Simulation summary

tetragonal Ni2ReTi3 (P4/mmm, No. 123)
functional: PET-OMat-S (machine-learned potential)
formation energy: -0.4 eV per atom

monoclinic Se2TeZn (C2/m, No. 12)
functional: rev-vdW-DF2
formation energy: -0.2 eV per atom

NaRbTe (F-43m)
functional: DFT-PBEsol
formation energy: -0.9 eV per atom

monoclinic magnesium chromate (MgCrO4) (C2/m, No. 12)
functional: DFT-r2SCAN
formation energy: -2.3 eV per atom
measured: MgCrO4 (phase not stated): formation enthalpy -318.3 kcal/mol, or -2.3 eV/atom

orthorhombic CdInSrZn2 (Imm2, No. 44)
functional: DFT-HSE06
formation energy: -0.3 eV per atom

orthorhombic CdSe3Zn2 (Cmc21, No. 36)
functional: DFT-r2SCAN
formation energy: -0.8 eV per atom

monoclinic Bi4O9Y2 (C2/m, No. 12)
functional: revTPSS
remark: doubtful: it includes the strain energy of another functional's geometry
formation energy: -2.0 eV per atom

ScInMo2O8 (P-3m1)
functional: r2SCAN+U
formation energy: -2.3 eV per atom

orthorhombic copper stannate (CuSnO3) (Pmma, No. 51)
functional: TM
remark: doubtful: it includes the strain energy of another functional's geometry
formation energy: -1.1 eV per atom

Sr2Pt2Sn (Immm)
functional: DFT (LDA)
remark: doubtful: it includes the strain energy of another functional's geometry
formation energy: -0.8 eV per atom

Fr2LiCoF6 (C2/m)
functional: r2SCAN+U
formation energy: -2.7 eV per atom

tetragonal Al2O6W (P42/mnm, No. 136)
functional: DFT-r2SCAN
formation energy: -2.9 eV per atom

trigonal BGa4In3Sb8 (P3m1, No. 156)
functional: MS-PBEl
remark: doubtful: it includes the strain energy of another functional's geometry
formation energy: 0.0 eV per atom

hexagonal dihafnium sulfide (Hf2S) (P63/mmc, No. 194)
functional: rev-vdW-DF2
formation energy: -1.0 eV per atom

rhombohedral Al2BaCu (R-3m, No. 166)
functional: MS2
remark: doubtful: it includes the strain energy of another functional's geometry
formation energy: -0.2 eV per atom

rhombohedral Ba2CuPt (R3m, No. 160)
functional: r2SCAN+rVV10
formation energy: -0.5 eV per atom

hexagonal Ga2PdRhTi2 (P-6m2, No. 187)
functional: DFT-r2SCAN
formation energy: -0.7 eV per atom

monoclinic Ce4Ge6Mg7 (C2/m, No. 12)
functional: DFT-r2SCAN
formation energy: -0.6 eV per atom

tetragonal iron(II) selenide
functional: PBE0
formation energy: -0.6 eV per atom
measured: formation enthalpy -75.3 kJ/mol (298 K)

trigonal N5Nb3TaV (P3m1, No. 156)
functional: DFT-HSE06
remark: doubtful: it includes the strain energy of another functional's geometry
formation energy: -1.3 eV per atom

monoclinic C6H6ClN3O2 (Pc, No. 7)
functional: r2SCAN+rVV10
formation energy: -0.3 eV per atom

tetragonal MnRh2Sn (I4/mmm, No. 139)
functional: DFT-r2SCAN
formation energy: -0.6 eV per atom

TaPtGa (P63/mmc)
functional: optB88-vdW
formation energy: -0.5 eV per atom

rhombohedral CaF4Ti (R-3m, No. 166)
functional: r2SCAN+U
formation energy: -3.8 eV per atom